{"formula": "francium sodium lithium telluride (Fr4Na3LiTe4)", "sg": "I-42m, #121", "xc": "GGA-PBEsol", "volume of the conventional unit cell (24 atoms) [Å³]": 932.2}
{"formula": "C8H26Al2N4", "sg": "P-1, #2", "xc": "r2SCAN+D3(BJ)", "volume of the conventional unit cell [Å³]": 326.8, "number of atoms in the cell": 40, "volume per atom [Å³]": 8.170}
{"formula": "barium bismuth nitride (Ba2BiN)", "sg": "Cmcm, #63", "xc": "r2SCAN+rVV10", "volume of the conventional unit cell [Å³]": 486.9, "number of atoms in the cell": 16}
{"formula": "strontium tin nitride (SrSnN2)", "sg": "I-42d, #122", "xc": "r²SCAN", "volume of the conventional unit cell [Å³]": 271.8, "number of formula units Z": 4}
{"formula": "intermetallic PdAuSn8", "sg": "C222, #21", "xc": "SevenNet-0 (machine-learned potential)", "volume of the conventional unit cell (20 atoms) [Å³]": 512.7}
{"formula": "Al2STe2", "sg": "Imm2, #44", "xc": "LDA", "volume of the conventional unit cell (10 atoms) [Å³]": 272.6}
{"formula": "zirconium cobalt selenide (Zr7Co2Se2)", "sg": "Imm2, #44", "xc": "r²SCAN", "volume of the conventional unit cell [Å³]": 430.5, "number of atoms in the cell": 22}
{"formula": "intermetallic La2PdIrAl4", "sg": "Amm2, #38", "xc": "HSE12+SOC", "volume of the conventional unit cell [Å³]": 337.9, "number of atoms in the cell": 16}
{"formula": "LaYIr2Al", "sg": "C2", "xc": "HSE", "volume of the conventional unit cell (10 atoms) [Å³]": 211.5}
{"formula": "LaCo2Ge2", "sg": "I4/mmm", "xc": "HSE", "volume of the conventional unit cell (10 atoms) [Å³]": 167.5, "volume per atom [Å³]": 16.75}
{"formula": "zirconium molybdenum nitride (ZrMo3N2)", "sg": "Amm2, #38", "xc": "r2SCAN+D3(BJ)", "volume of the conventional unit cell (12 atoms) [Å³]": 156.1, "volume per atom [Å³]": 13.01}
{"formula": "Pt2CoPdNi12", "sg": "Fmm2", "xc": "GGA-PBEsol", "volume of the conventional unit cell (64 atoms) [Å³]": 725.3}
{"formula": "tungsten chromium boride (W3CrB4)", "sg": "Imm2, #44", "xc": "r²SCAN", "volume of the conventional unit cell [Å³]": 158.2, "number of atoms in the cell": 16, "volume per atom [Å³]": 9.885}
{"formula": "CdCu2O3", "sg": "P3m1", "xc": "SevenNet-l3i5 (machine-learned potential)", "volume of the conventional unit cell (Z = 1) [Å³]": 80.77}
{"formula": "mercury indium tin oxide (HgInSnO4)", "sg": "Pmc21, #26", "xc": "GGA-PBEsol", "volume of the conventional unit cell [Å³]": 191.9, "number of atoms in the cell": 14}
{"formula": "Zr4C3N", "sg": "Pm-3m, #221", "xc": "GGA-PBEsol", "volume of the conventional unit cell [Å³]": 99.95, "number of formula units Z": 1}